When triclinic CsScSn2F8 (P-1, #2) is calculated with DFT-r2SCAN, the electrons per atom (filled shells, Cs 5p) is 6.0, the band centre from the valence band top (filled shells, Cs 5p) is -6.66 eV, the electrons per atom (filled shells, Sc 3d) is 1.0, the band centre from the valence band top (filled shells, Sc 3d) is -4.73 eV, the electrons per atom (filled shells, Sn 5s) is 1.6 and the band centre from the valence band top (filled shells, Sn 5s) is -3.40 eV. We ran r²SCAN+rVV10 on Tl2Mg3Cl8 (C2/m) and found that its energy above hull is 40 meV/atom, its cohesive energy is 3.49 eV/atom, its density is 3.65 g/cm³ and its formation energy with spin-orbit coupling is -1.870 eV/atom.